Simulation summary

formula; symmetry; theory; remark; result; lab value
hexagonal Hg2NaO2I; P6222, no. 180; r2SCAN; -; "ΔE_hull 0.0 meV atom⁻¹; cohesive energy (E_coh) 2.31 eV per atom; crystallographic density Dx 7.40 g/cm^3; ΔHf (incl. SOC) -0.828 eV per atom"; -
monoclinic vanadium dioxide; C2/m, no. 12; r²SCAN+U; -; "ΔE_hull 74 meV atom⁻¹; crystallographic density Dx 4.05 g/cm^3"; VO2 (monoclinic, P21/c): density 4.65 g/cm³ (X-ray density)
triclinic C18H4CuF10N2O4; P-1, no. 2; r²SCAN+rVV10; -; "ΔE_hull 325 meV atom⁻¹; cohesive energy (E_coh) 5.31 eV per atom; crystallographic density Dx 2.14 g/cm^3"; -
monoclinic IrHg2F8; C2/m, no. 12; r2SCAN; -; "ΔE_hull 2 meV atom⁻¹; cohesive energy (E_coh) 3.01 eV per atom; crystallographic density Dx 7.96 g/cm^3; ΔHf (incl. SOC) -1.646 eV per atom"; -
hexagonal YK3Si2O7; P63/mmc, no. 194; r2SCAN; -; "ΔE_hull 0.0 meV atom⁻¹; cohesive energy (E_coh) 5.70 eV per atom; crystallographic density Dx 3.05 g/cm^3"; -
orthorhombic C5H4INO; Pna21, no. 33; r²SCAN+rVV10; -; "ΔE_hull 312 meV atom⁻¹; cohesive energy (E_coh) 4.86 eV per atom; crystallographic density Dx 2.39 g/cm^3; ΔHf (incl. SOC) -0.109 eV per atom"; -
orthorhombic TaBa2O3N; Immm, no. 71; r2SCAN; -; "ΔE_hull 42 meV atom⁻¹; cohesive energy (E_coh) 6.33 eV per atom; crystallographic density Dx 7.57 g/cm^3; ΔHf (incl. SOC) -2.706 eV per atom"; -
orthorhombic Cu3Tm2KSe5; Cmcm, no. 63; r2SCAN; 4f levels left out; "ΔE_hull 6 meV atom⁻¹; crystallographic density Dx 6.57 g/cm^3"; -
Rb2US4; I4/mmm; r²SCAN+rVV10; -; "ΔE_hull 25 meV atom⁻¹; cohesive energy (E_coh) 4.34 eV per atom; crystallographic density Dx 4.11 g/cm^3; ΔHf (incl. SOC) -1.504 eV per atom"; -
orthorhombic FeBa2SbSe5; Pnma, no. 62; r²SCAN+rVV10; -; "ΔE_hull 0.0 meV atom⁻¹; cohesive energy (E_coh) 4.18 eV per atom; crystallographic density Dx 5.30 g/cm^3; ΔHf (incl. SOC) -1.322 eV per atom"; -
monoclinic Ga2MnI2Br6; C2/m, no. 12; r²SCAN+U+rVV10; -; "ΔE_hull 15 meV atom⁻¹; crystallographic density Dx 4.16 g/cm^3; ΔHf (incl. SOC) -0.897 eV per atom"; -
trigonal ScSiTe3; P-31m, no. 162; r²SCAN+rVV10; -; "ΔE_hull 0.0 meV atom⁻¹; cohesive energy (E_coh) 4.11 eV per atom; crystallographic density Dx 4.95 g/cm^3; ΔHf (incl. SOC) -0.795 eV per atom"; -
tetragonal Al3PtFe2; P4/mmm, no. 123; r2SCAN; -; "ΔE_hull 132 meV atom⁻¹; cohesive energy (E_coh) 4.76 eV per atom; crystallographic density Dx 8.31 g/cm^3; ΔHf (incl. SOC) -0.454 eV per atom"; -
rhombohedral ZnYAsS; R-3m, no. 166; r2SCAN; -; "ΔE_hull 72 meV atom⁻¹; cohesive energy (E_coh) 4.18 eV per atom; crystallographic density Dx 4.93 g/cm^3"; -
NaCd4SbP2; R-3m; r²SCAN+rVV10; -; "ΔE_hull 12 meV atom⁻¹; cohesive energy (E_coh) 2.27 eV per atom; crystallographic density Dx 5.61 g/cm^3; ΔHf (incl. SOC) -0.227 eV per atom"; -
cubic ZnPbRb2F6; Fm-3m, no. 225; r2SCAN; -; "ΔE_hull 25 meV atom⁻¹; cohesive energy (E_coh) 3.85 eV per atom; crystallographic density Dx 5.32 g/cm^3; ΔHf (incl. SOC) -2.705 eV per atom"; -
rhombohedral ZnAgF3; R-3c, no. 167; r2SCAN; -; "ΔE_hull 0.0 meV atom⁻¹; cohesive energy (E_coh) 3.42 eV per atom; crystallographic density Dx 6.16 g/cm^3"; -
monoclinic ZnCuAg2Ba2F14; C2/c, no. 15; r2SCAN; -; "ΔE_hull 57 meV atom⁻¹; cohesive energy (E_coh) 3.78 eV per atom; crystallographic density Dx 5.41 g/cm^3"; -
LaPu2F11; Ibam; r²SCAN+U; -; "ΔE_hull 49 meV atom⁻¹; crystallographic density Dx 5.54 g/cm^3"; -
monoclinic Sn2CdO2BrCl; Cm, no. 8; r²SCAN+rVV10; -; "ΔE_hull 60 meV atom⁻¹; cohesive energy (E_coh) 3.70 eV per atom; crystallographic density Dx 5.42 g/cm^3; ΔHf (incl. SOC) -1.299 eV per atom"; -
AlSnSbO6; P-31c; r2SCAN; -; "ΔE_hull 42 meV atom⁻¹; cohesive energy (E_coh) 5.06 eV per atom; crystallographic density Dx 6.30 g/cm^3; ΔHf (incl. SOC) -2.117 eV per atom"; -
tetragonal HgAg2SiTe4; I-42m, no. 121; r²SCAN+rVV10; -; "ΔE_hull 15 meV atom⁻¹; cohesive energy (E_coh) 2.84 eV per atom; crystallographic density Dx 6.40 g/cm^3; ΔHf (incl. SOC) -0.094 eV per atom"; -
hexagonal AgBaAs; P63/mmc, no. 194; r²SCAN+rVV10; -; "ΔE_hull 0.0 meV atom⁻¹; cohesive energy (E_coh) 3.77 eV per atom; crystallographic density Dx 6.49 g/cm^3"; -
monoclinic Cu2AgF6; P21/c, no. 14; r²SCAN+U; -; "ΔE_hull 16 meV atom⁻¹; crystallographic density Dx 5.13 g/cm^3"; -